DFT results

Calculations on an O vacancy in BaO2 [C2/c] (in equilibrium with the phases into which the crystal would decompose) with r2SCAN with HSE06 band edges (remark: further charges may be stable) yield a charge-state 0 formation energy (E_F at the VB maximum) of 0.11 eV.
With r2SCAN, we obtain for the (210) surface of γ-Bi2Sn2O7 (remark: may be polar) a surface formation energy of 1.24 J m-2.
With r2SCAN, we obtain for Pb2TeO5 [C2/c] a bulk/shear modulus ratio of 2.27, a longitudinal speed of sound of 3.83 km/s, a shear sound velocity of 2.01 km/s, an average sound velocity of 2.25 km/s, a T_D of 273 K and a lower limit of lattice thermal conductivity of 0.72 W/(m·K).
With HSE06, we obtain for the (110) surface of Ag2HgSnSeS3 [Cm] (top layer half a plane of Hg, then Se, from the bulk band edges) a CBM depth below vacuum of 5.06 eV.
Calculations on Y4Co3Ge8 [Pmm2] with r2SCAN yield a small-sphere absorption in water over the 400–700 nm range of 13 μm²/μm³ and a small-sphere absorption in water over the 700–1350 nm range of 8.2 μm²/μm³.
Calculations on Dy4Bi2S9 [Pnma] with r2SCAN yield a minimum bismuth–sulfur bond distance d_min of 2.63 angstrom and a minimum dysprosium–sulfur bond distance d_min of 2.70 angstrom.
Calculations on Ti2CrMnIr2Al2 [P-4m2] with r2SCAN yield a shear modulus of elasticity of 130 GPa, a Young's modulus of elasticity of 321 GPa, a negative ratio of transverse to axial strain of 0.24, a ρ of 9.61 g/cm^3, a bulk modulus B of 202 GPa and a universal elastic anisotropy index of 0.13.
Calculations on ZrCoPdIn [F-43m] with r2SCAN yield a shear modulus of elasticity of 61.9 GPa, a Young's modulus of elasticity of 162 GPa, a negative ratio of transverse to axial strain of 0.31, a ρ of 9.10 g/cm^3, a bulk modulus B of 144 GPa and a universal elastic anisotropy index of 1.0.
Calculations on Ti4WC5 [R-3m] with r2SCAN yield an average Bader volume per Ti atom of 7.8 Å3, an average Bader volume per W atom of 11.1 Å3 and an average Bader volume per C atom of 11.9 Å3.
Calculations on NaPbMgCl6 [P-31c] with r2SCAN+rVV10 yield a μ_Pb of 0.19 μB and a μ_Cl of 0.11 μB.
With r2SCAN+rVV10, we obtain for Rb3Sc3HfS8 [R-3m] an ab-plane hole mass of 0.49 m0 and a m*_h,∥c of 15 m0.
Calculations on Y3AuC2 [P63/mmc] with r2SCAN yield an Y 4d partial density of states at the Fermi level per eV per Y atom of 0.048, an Au 5d partial density of states at the Fermi level per eV per Au atom of 0.004 and a C 2p partial density of states at the Fermi level per eV per C atom of 0.12.
With r2SCAN, corrected for spin-orbit coupling, we obtain for tetragonal PtS a ΔH_f of -0.52 eV/atom. Measurements on PtS (P42/mmc) find a formation enthalpy of -82.5 kJ/mol, or -0.428 eV/atom (298 K).
Calculations on CeMo2Si2C [P4/mmm] with r2SCAN yield a free-carrier plasma energy without interband screening of 2.61 eV, an energy of the lowest plasmon mode of 17.36 eV, an α_s (opaque sample) of 45 %, a light transmittance τ_v of a 10 nm layer of 23 %, a spectral width of the indefinite-permittivity range of 0.00 eV and a ⟨ε_2^inter⟩ (800–2500 nm) of 39.
Calculations on C24H30Cl2N2O6 [P-1] with r2SCAN+rVV10 yield a minimum hydrogen–nitrogen bond distance d_min of 1.01 angstrom, a minimum hydrogen–oxygen bond distance d_min of 1.02 angstrom, a minimum carbon–hydrogen bond distance d_min of 1.08 angstrom, a minimum carbon–oxygen bond distance d_min of 1.23 angstrom, a C–C nearest-neighbor distance of 1.39 angstrom and a minimum carbon–chlorine bond distance d_min of 1.74 angstrom.
Calculations on the (100) surface of TiSiO4 [F-43m] (top layer half a plane of O, then Si and, on the other side, top layer half a plane of O, then Ti) with r2SCAN yield a mean specific surface energy of 0.46 J m-2, an onset of empty surface states below the bulk CB edge of 0.73 eV and a directionally averaged mean tensile surface stress f of 1.9 N/m.